Calculated properties

We ran DFT-r2SCAN on Ca4Ni2CuC5 (C2/m) and found that its 3d-projected electron count per Ni site in the occupied bands is 8.8, its mean energy of the filled nickel 3d states measured from the Fermi level is -2.40 eV, its 3d-projected electron count per Cu site in the occupied bands is 9.6, its mean energy of the filled copper 3d states measured from the Fermi level is -3.44 eV, its 2p-projected electron count per C site in the occupied bands is 3.6 and its mean energy of the filled carbon 2p states measured from the Fermi level is -4.92 eV.

When RbCdGeAs2 (P-1) is calculated with r2SCAN+rVV10, the 4p-projected electron count per Ge site in the occupied bands is 2.5, the 4s-projected electron count per As site in the occupied bands is 1.7, the As 4s-band center vs. VBM (occupied states) is -10.18 eV, the 4p-projected electron count per As site in the occupied bands is 4.1 and the As 4p-band center vs. VBM (occupied states) is -2.11 eV.

When AlSbO3 (P2_12_12_1) is calculated with r2SCAN+rVV10, the 3p-projected electron count per Al site in the occupied bands is 0.7, the Al 3p-band center vs. VBM (occupied states) is -3.47 eV, the 5s-projected electron count per Sb site in the occupied bands is 1.5, the Sb 5s-band center vs. VBM (occupied states) is -5.31 eV, the 5p-projected electron count per Sb site in the occupied bands is 1.5 and the Sb 5p-band center vs. VBM (occupied states) is -2.94 eV.

We ran r2SCAN+rVV10 on TlBiCdSe3 (P21/m) and found that its 4d-projected electron count per Cd site in the occupied bands is 10, its Cd 4d-band center vs. VBM (occupied states) is -8.16 eV, its 4p-projected electron count per Se site in the occupied bands is 4.7 and its Se 4p-band center vs. VBM (occupied states) is -1.92 eV.

We ran r2SCAN+rVV10 on Li2Tl2USe4 (C2/m) and found that its 6s-projected electron count per Tl site in the occupied bands is 1.9, its Tl 6s-band center vs. VBM (occupied states) is -4.88 eV, its 6p-projected electron count per Tl site in the occupied bands is 1.0, its 6d-projected electron count per U site in the occupied bands is 2.4, its 5f-projected electron count per U site in the occupied bands is 2.9 and its U 5f-band center vs. VBM (occupied states) is -0.85 eV.

When Mg2TaNi3Bi3 (Cc) is calculated with DFT-r2SCAN, the 6p-projected electron count per Bi site in the occupied bands is 4.0 and the Bi 6p-band center vs. VBM (occupied states) is -3.76 eV.

We ran r2SCAN+rVV10 on C15H9Cl2NO3 (P-1) and found that its 2p-projected electron count per N site in the occupied bands is 1.8, its N 2p-band center vs. VBM (occupied states) is -8.00 eV, its 3p-projected electron count per Cl site in the occupied bands is 5.0 and its Cl 3p-band center vs. VBM (occupied states) is -3.18 eV.

We ran r2SCAN+U on NiRhBO5 (P-1) and found that its 3d-projected electron count per Ni site in the occupied bands is 8.2, its mean energy of the filled nickel 3d states measured from the Fermi level is -3.29 eV, its 4d-projected electron count per Rh site in the occupied bands is 6.9, its mean energy of the filled rhodium 4d states measured from the Fermi level is -3.72 eV, its 2p-projected electron count per B site in the occupied bands is 0.9 and its mean energy of the filled boron 2p states measured from the Fermi level is -5.95 eV.

When Sc6TeSe3 (P21/m) is calculated with DFT-r2SCAN, the 4p-projected electron count per Se site in the occupied bands is 4.7 and the mean energy of the filled selenium 4p states measured from the Fermi level is -5.11 eV.

We ran r2SCAN+rVV10 on C13H13N3O4 (P21) and found that its 2p-projected electron count per C site in the occupied bands is 2.7, its C 2p-band center vs. VBM (occupied states) is -5.42 eV, its 1s-projected electron count per H site in the occupied bands is 0.6, its H 1s-band center vs. VBM (occupied states) is -6.92 eV, its 2p-projected electron count per O site in the occupied bands is 4.5 and its O 2p-band center vs. VBM (occupied states) is -4.04 eV.

We ran DFT-r2SCAN on YMg9Au3 (C2/m) and found that its 4d-projected electron count per Y site in the occupied bands is 2.7, its mean energy of the filled yttrium 4d states measured from the Fermi level is -1.30 eV, its 5d-projected electron count per Au site in the occupied bands is 9.8 and its mean energy of the filled gold 5d states measured from the Fermi level is -5.14 eV.

When GdBiV2O8 (I-4m2) is calculated with DFT-r2SCAN, the 6p-projected electron count per Bi site in the occupied bands is 1.1, the Bi 6p-band center vs. VBM (occupied states) is -4.04 eV, the 3d-projected electron count per V site in the occupied bands is 2.9, the V 3d-band center vs. VBM (occupied states) is -3.28 eV, the 2p-projected electron count per O site in the occupied bands is 4.8 and the O 2p-band center vs. VBM (occupied states) is -2.28 eV.

We ran DFT-r2SCAN on Mg6AlBi (Amm2) and found that its 3p-projected electron count per Al site in the occupied bands is 3.1, its mean energy of the filled aluminum 3p states measured from the Fermi level is -2.82 eV, its 6s-projected electron count per Bi site in the occupied bands is 1.9, its mean energy of the filled bismuth 6s states measured from the Fermi level is -11.45 eV, its 6p-projected electron count per Bi site in the occupied bands is 4.3 and its mean energy of the filled bismuth 6p states measured from the Fermi level is -3.54 eV.

We ran DFT-r2SCAN on LaZn2Al2 (P4/nmm) and found that its 3p-projected electron count per Al site in the occupied bands is 2.7 and its mean energy of the filled aluminum 3p states measured from the Fermi level is -2.67 eV.

When PaPtBe (P6_3/mmc) is calculated with DFT-r2SCAN, the 6d-projected electron count per Pa site in the occupied bands is 3.0, the mean energy of the filled protactinium 6d states measured from the Fermi level is -3.25 eV, the 5f-projected electron count per Pa site in the occupied bands is 1.6, the mean energy of the filled protactinium 5f states measured from the Fermi level is -1.37 eV, the 5d-projected electron count per Pt site in the occupied bands is 8.6 and the mean energy of the filled platinum 5d states measured from the Fermi level is -4.41 eV.

When Zr2BiSb2 (P4/mbm) is calculated with DFT-r2SCAN, the 5s-projected electron count per Sb site in the occupied bands is 1.6, the mean energy of the filled antimony 5s states measured from the Fermi level is -9.60 eV, the 5p-projected electron count per Sb site in the occupied bands is 3.5 and the mean energy of the filled antimony 5p states measured from the Fermi level is -3.04 eV.